Computed values

formula, space group, system, functional, result, observed
monoclinic CsIrO₄, C2/c, -, r2SCAN meta-GGA, hole mass (along c) 0.77 m_e; hole mass (normal to the bc plane) 36 m_e; hole mass (along b) 37 m_e, -
monoclinic Bi₃AsS₃, P2₁/m, "neutral vacant bismuth site (next to 1 As and 6 S), pure-element reservoirs, 28-atom supercell", PET-OMat-S (machine-learned potential), defect formation energy 3.56 eV, -
YScO3, Ibca, "(111) surface, ending in O over 2 O", r2SCAN meta-GGA, surface energy 1.04 J/m², -
ScCl, R-3m, "sheet, 1 layer", rVV10, cleavage energy 0.30 J/m², -
Sr3AgAu2, Cmmm, -, r2SCAN meta-GGA, unscreened plasma energy of free electrons 5.59 eV; least unscreened plasma energy over polarisations 5.45 eV; lowest plasmon 9.63 eV; plasmonic quality −ε1/ε2 at 633 nm 0.18; sunlight absorbed by an opaque piece 39 %; daylight through a 10 nm film 49 %, -
orthorhombic SrLaCuTe₃, Cmcm, -, r2SCAN+rVV10 and r2SCAN, electron Frohlich coupling 1.52; electron polaron binding 27 meV; electron polaron mass 0.92 m_e; hole Frohlich coupling 1.45; hole polaron binding 26 meV; hole polaron mass 0.90 m_e, -
trigonal La₂GdO₄, P3̄m1, (0001) facet, r2SCAN meta-GGA, surface ionization energy 3.93 eV, -
rhombohedral zinc germanium dinitride (ZnGeN₂), R3̄m, "biaxial ε_∥ = -1%, (101̄0) plane", PBEsol on HSE06 bands + SOC, "electron mobility at 300 K (mean over directions) 234.7 cm²/(V s); electron mobility at 300 K (in the strained plane, on average) 215.4 cm²/(V s); electron mobility at 300 K (normal to the strained plane) 273.2 cm²/(V s); hole mobility at 300 K (mean over directions) 71.69 cm²/(V s); hole mobility at 300 K (in the strained plane, on average) 79.05 cm²/(V s); hole mobility at 300 K (normal to the strained plane) 56.97 cm²/(V s)", "ZnGeN2 (phase not stated): electron mobility 17 cm²/(V s) (highest obtained, unintentionally n-type, defective film on sapphire)"
rhombohedral CuPt₃O₈, R3̄m, -, r2SCAN+U+rVV10, volume 11.5 Å³ per atom, -
tetragonal lithium gallium ditelluride (LiGaTe₂), P4̄m2, -, DFT (PBEsol), lowest optical phonon at the zone centre (negative if imaginary) 48.76 cm⁻¹; mean lattice thermal conductivity at 300 K 7.716 W/(m K); lattice thermal conductivity across the c axis at 300 K 9.861 W/(m K); lattice thermal conductivity along the c axis at 300 K 3.426 W/(m K); mean lattice thermal conductivity at 300 K with a single isotope of each element 7.980 W/(m K), -
perovskite KZnF3, Pm-3m, at 300 K, r2SCAN meta-GGA, median free path (heat carriers) 3.3 nm; median speed (heat carriers) 2.8 km/s; median lifetime (heat carriers) 1.5 ps, -
hexagonal Cs₃Nb₂I₉, P6₃/mmc, -, r2SCAN+rVV10, elastic constant (C11) 27.0 GPa; elastic constant (C12) 10.2 GPa; elastic constant (C13) 7.0 GPa; elastic constant (C33) 28.9 GPa; elastic constant (C44) 6.3 GPa, -
monoclinic Sr₂SiS₄, P2₁/m, mobile holes (h⁺), r2SCAN + SOC, highest power factor over relaxation time (300 K) 10 ×10¹⁰ W/(m K² s); highest power factor over relaxation time (600 K) 21 ×10¹⁰ W/(m K² s); highest power factor over relaxation time (900 K) 32 ×10¹⁰ W/(m K² s), -
tetragonal Cs₃GeF₇, P4/mbm, -, r2SCAN meta-GGA, electron Frohlich coupling 6.04; hole Frohlich coupling 19.4; mean longitudinal polar phonon 25 meV, -
orthorhombic Zr₃Fe₄Ge₂Si₂, Immm, -, r2SCAN meta-GGA, field gradient Vzz (Fe) -4.37 ×10²¹ V/m²; field gradient's asymmetry (Fe) 0.18; field gradient Vzz (Ge) 7.91 ×10²¹ V/m²; field gradient's asymmetry (Ge) 0.34; quadrupole coupling size (Ge) 37.5 MHz; highest NQR line (Ge) 6.19 MHz, -
orthorhombic Ca₃Pd₄Sb₄, Immm, -, r2SCAN meta-GGA, absorption of a small sphere in water (400 to 700 nm) 14 μm²/μm³; absorption of a small sphere in water (700 to 1350 nm) 10 μm²/μm³, -